First-principles data

compound, space group, functional, result
hexagonal Zn3Ag4, P6/mmm, r2SCAN, occupation n_4d per Ag atom 9.9; Ag 4d-band center vs. E_F (occupied states) -4.80 eV; occupation n_3d per Zn atom 10; Zn 3d-band center vs. E_F (occupied states) -7.81 eV
monoclinic C12H8N4O14Pr2, C2/c, r2SCAN+rVV10, occupation n_5d per Pr atom 1.1; normalized first moment of the occupied Pr 5d projected density of states about the VBM -3.91 eV; occupation n_2p per C atom 2.2; normalized first moment of the occupied C 2p projected density of states about the VBM -5.56 eV; occupation n_2p per O atom 4.7; normalized first moment of the occupied O 2p projected density of states about the VBM -3.13 eV
tetragonal Au2AgBa2, P4/mbm, r2SCAN, occupation n_5p per Ba atom 6.0; Ba 5p-band center vs. E_F (occupied states) -14.24 eV; occupation n_4d per Ag atom 9.9; Ag 4d-band center vs. E_F (occupied states) -4.50 eV; occupation n_5d per Au atom 9.8; Au 5d-band center vs. E_F (occupied states) -4.72 eV
IrPt3Si4, Pm, r2SCAN, occupation n_5d per Ir atom 8.1; Ir 5d-band center vs. E_F (occupied states) -4.06 eV; occupation n_5d per Pt atom 8.9; Pt 5d-band center vs. E_F (occupied states) -5.04 eV; occupation n_3p per Si atom 2.7; Si 3p-band center vs. E_F (occupied states) -5.19 eV
monoclinic Ag3CuSr6, P2_1/m, r2SCAN, occupation n_3d per Cu atom 9.9; Cu 3d-band center vs. E_F (occupied states) -2.75 eV; occupation n_4d per Ag atom 9.9; Ag 4d-band center vs. E_F (occupied states) -5.08 eV
orthorhombic ZnAg5Y6, Cmmm, r2SCAN, occupation n_4d per Y atom 2.2; Y 4d-band center vs. E_F (occupied states) -1.87 eV; occupation n_4d per Ag atom 9.7; Ag 4d-band center vs. E_F (occupied states) -5.25 eV; occupation n_3d per Zn atom 9.9; Zn 3d-band center vs. E_F (occupied states) -7.18 eV
monoclinic AuSrLiS2, P2/c, r2SCAN, occupation n_5d per Au atom 9.5; normalized first moment of the occupied Au 5d projected density of states about the VBM -3.42 eV; occupation n_3p per S atom 5.2; normalized first moment of the occupied S 3p projected density of states about the VBM -2.10 eV
tetragonal Ba3GeO5, I4/mcm, r2SCAN, occupation n_2p per O atom 5.2; normalized first moment of the occupied O 2p projected density of states about the VBM -2.44 eV
hexagonal CuY2As2, P6_3/mmc, r2SCAN, occupation n_4d per Y atom 2.1; occupation n_3d per Cu atom 9.7; Cu 3d-band center vs. E_F (occupied states) -3.86 eV; occupation n_4s per As atom 1.5; As 4s-band center vs. E_F (occupied states) -11.59 eV; occupation n_4p per As atom 4.0
rhombohedral Sc7CoBr12, R-3, r2SCAN+rVV10, occupation n_3d per Co atom 7.8; normalized first moment of the occupied Co 3d projected density of states about the VBM -1.93 eV; occupation n_3d per Sc atom 1.7; normalized first moment of the occupied Sc 3d projected density of states about the VBM -2.59 eV; occupation n_4p per Br atom 5.4; normalized first moment of the occupied Br 4p projected density of states about the VBM -4.88 eV
triclinic MnH10As4O16, P-1, r2SCAN+U+rVV10, occupation n_4p per As atom 1.2; normalized first moment of the occupied As 4p projected density of states about the VBM -6.64 eV; occupation n_2p per O atom 5.0; normalized first moment of the occupied O 2p projected density of states about the VBM -4.42 eV
monoclinic Sc4SiAsSe2, P2/m, r2SCAN, occupation n_3d per Sc atom 1.8; Sc 3d-band center vs. E_F (occupied states) -2.98 eV; occupation n_3p per Si atom 3.4; Si 3p-band center vs. E_F (occupied states) -2.12 eV; occupation n_4s per As atom 1.6; As 4s-band center vs. E_F (occupied states) -11.48 eV
Th2Ru6C5, P4/mbm, r2SCAN, occupation n_2p per C atom 3.1; C 2p-band center vs. E_F (occupied states) -5.31 eV
tetragonal Ga2Pt2La, P4/nmm, r2SCAN, occupation n_5d per La atom 2.0; La 5d-band center vs. E_F (occupied states) -2.78 eV; occupation n_4f per La atom 0.2; La 4f-band center vs. E_F (occupied states) -2.03 eV; occupation n_5d per Pt atom 8.9; Pt 5d-band center vs. E_F (occupied states) -3.56 eV
tetragonal EuCsBrCl2, P4/mbm, r2SCAN+rVV10, occupation n_4p per Br atom 5.5; normalized first moment of the occupied Br 4p projected density of states about the VBM -4.95 eV; occupation n_3p per Cl atom 5.5; normalized first moment of the occupied Cl 3p projected density of states about the VBM -5.20 eV
triclinic C6H14N2O10, P-1, r2SCAN+rVV10, occupation n_2p per C atom 2.6; normalized first moment of the occupied C 2p projected density of states about the VBM -5.28 eV; occupation n_1s per H atom 0.5; normalized first moment of the occupied H 1s projected density of states about the VBM -5.88 eV; occupation n_2p per O atom 4.6; normalized first moment of the occupied O 2p projected density of states about the VBM -3.61 eV